Simulation summary

Q: What does r2SCAN+rVV10 give for MnPt2AsF3 in Imma?
A: The maximum local magnetic moment is 3.41 μ_B, the saturation magnetic polarisation J_s is 0.00 T and the modulus of the electron spin polarization P(E_F) is 0.00 %.

Q: What does r2SCAN meta-GGA give for ScHfZn2 in P4/mmm?
A: The plasma frequency is 3.43 eV, the root-mean-square Fermi velocity is 3.38 ×10⁵ m/s, the ρ_0λ product is 16.3 ×10⁻¹⁶ Ω m², the lowest free-carrier plasma energy is 3.27 eV, the largest intraband plasma frequency is 3.51 eV and the figure of merit ρλ along the optimal transport axis is 15.7 ×10⁻¹⁶ Ω m².

Task: estimate the r2SCAN+rVV10 result for BaAgScSe3 in P2_1/m.
Answer: m*_h,b 0.28 mₑ, m_h* at 19° from [101] 1.1 mₑ and m_h* at 11° from [10−1] 1.9 mₑ

Task: estimate the r2SCAN+rVV10 result for a neutral F vacancy (4-fold site) in BaSr2ZnF8 in P2/m (36-atom cell).
Answer: M_tot per cell 1 μ_B and maximum local spin moment 0.244 μ_B

Task: estimate the r2SCAN meta-GGA result for the dilute limit of Sb doping in Eu2Mn5Al12 in R-3m (remark: it replaces Al).
Answer: ΔH_soln (at solute saturation) 2.13 eV and volume change 8.3 Å³ per solute atom

Task: estimate the r2SCAN+rVV10 with HSE06 band edges result for I-42d CuInSe2(110) on P-4m2 AlInAs2(100) [zincblende (110)] (remark: not checked against measurements).
Answer: valence band offset E_v(CuInSe2) − E_v(AlInAs2) -0.14 eV and conduction band offset E_c(CuInSe2) − E_c(AlInAs2) -0.80 eV

Task: estimate the r2SCAN+U result for MgNiF5 in P2_1/c (600 K).
Answer: lattice thermal conductivity along the a axis within a single 100 nm grain 1.9 W/(m K), b-axis lattice thermal conductivity of a single 100 nm grain 2.3 W/(m K) and κ_L along c in a single 100 nm grain 1.6 W/(m K)

Task: estimate the r2SCAN meta-GGA result for Ti3SnO8 in Immm.
Answer: effective mass of electrons 1.10 mₑ

Task: estimate the r2SCAN meta-GGA result for Li4CaB10O16(OH)4 in Pnc2.
Answer: m*_h,b 4.6 mₑ, m_h* along a 5.4 mₑ and hole mass parallel to the c-axis 9.3 mₑ

Task: estimate the r2SCAN meta-GGA result for CuAu5 in Cmmm (remark: metallic, and in good metals electrons carry most of the heat).
Answer: ratio of bulk modulus to shear modulus 7.62, longitudinal elastic wave velocity (v_l) 3.22 km s⁻¹, transverse sound velocity 1.08 km s⁻¹, mean sound velocity v_m 1.22 km s⁻¹, Θ_D 143 K and glass limit of κ_lat 0.46 W/(m K)

Q: What does r2SCAN+DMFT at 600 K with a fixed double counting give for LaFe4P12 in Im-3?
A: The proportion of states on the magnetic ions at the poorer edge of the DMFT band gap, defined as 0 if the gap is absent or set by a broad band is 0.00 %.

Task: estimate the DFT (PBEsol) result for Mn2B2Si in Cmmm.
Answer: density of states within about 0.2 eV of the Fermi energy 0.522 states/eV per atom

Task: estimate the HSE06 hybrid DFT result for Sr2Cu7O9 in P2/m.
Answer: computed energy gap 3.1 eV

Task: estimate the r2SCAN meta-GGA result for GdCuO3 in Pnma (300 K).
Answer: phonon frequency at which cumulative κ_lat reaches 50% of the total 62 cm⁻¹ and phonon frequency at which cumulative κ_lat reaches 90% of the total 182 cm⁻¹

Q: What does r2SCAN meta-GGA give for Zr3PdPtAuZn3 in P-6?
A: The electronic density of states at the Fermi level N(E_F) is 0.65 per eV per atom.

Task: estimate the r2SCAN meta-GGA result for Pb2CoPuO8 in P2/m.
Answer: magnetic moment per atom 0.0 μ_B/atom

Task: estimate the r2SCAN meta-GGA result for the 99Ru Mössbauer spectrum of MgRuSb in P4/nmm.
Answer: isomeric shift of ruthenium referred to Ru metal -0.62 mm/s, eQV_zz(Ru) 0.06 mm/s, electric field gradient (EFG) V_zz at ruthenium nuclei 0.79 ×10²¹ V/m² and electric field gradient asymmetry η at the ruthenium nucleus 0.00

Task: estimate the HSE06 hybrid DFT result for Zr3TiGe4O12 in Pm.
Answer: computed energy gap 3.8 eV

Q: What does r2SCAN meta-GGA give for Cr5Mn in Cmmm?
A: The G is 84.7 GPa, the Young's modulus (Y) is 186 GPa, the negative ratio of transverse to axial strain is 0.10, the D_calc is 6.53 g/cm^3, the inverse volume compressibility is 75.9 GPa and the A_U is 0.71.

Task: estimate the HSE06 hybrid DFT result for CdAu2F12 in C2/c.
Answer: computed E_g (direct) 4.19 eV, computed fundamental gap including spin–orbit effects 4.14 eV and computed minimum direct band gap with spin-orbit coupling 4.16 eV

Q: What does r2SCAN+rVV10 shifted to the HSE06 gap give for RbPSe2S in Immm?
A: The long-wavelength index of refraction is 2.22, the high-frequency dielectric constant ε_∞ is 4.93, the RI at 589 nm is 2.41, the long-wavelength birefringence is 0.361, the birefringence value (Δn) at λ = 589 nm is 0.538 and the energy at which direct absorption first reaches 1 per micrometre is 2.29 eV.

Task: estimate the r2SCAN meta-GGA result for ScMg2In in P4/mmm.
Answer: bulk elastic modulus 56 GPa

Q: What does r2SCAN meta-GGA give for the (011) surface of CuSi2P3 in Imm2 (top layer Cu, then P and, on the other side, top layer P, then Si)?
A: The average surface energy is 1.13 J m⁻² and the mean direction-averaged surface stress (tensile positive) is 1.2 N/m.

Q: What does r2SCAN+rVV10 shifted to the HSE06 gap give for Rb3Dy2HoS6 in C2/m (remark: 4f levels left out)?
A: The energy at which direct absorption first reaches 1 per micrometre is 3.88 eV, the computed optical absorption onset relative to E_g is 0.68 eV, the energy at which direct absorption first reaches 10 per micrometre is 3.95 eV, the optical absorption coefficient for vertical transitions at a wavelength of 589 nm is 0.00 per μm and the η_max of an ideal 0.5 μm thick solar cell (direct transitions only) is 0.1 %.